Simulation summary

DFT-r2SCAN run on orthorhombic Li2SiSSe2 (Cmc21) finished: conventional cell volume = 523.2 Å³, number of atoms in the cell = 24, volume per atom = 21.80 Å³
DFT-PBEsol run on tetragonal CrInAl2 (I4/mmm) finished: conventional cell volume = 128.0 Å³, number of formula units Z = 2